Computed values

CoSnWO6 (P42nm)
functional: r²SCAN+U+rVV10
density: 7.45 g/cm³
energy above competing phases: 63 meV/atom

LiPdGa (P-3m1), (0001) surface plane
functional: r2SCAN meta-GGA
surface energy: 0.92 J/m2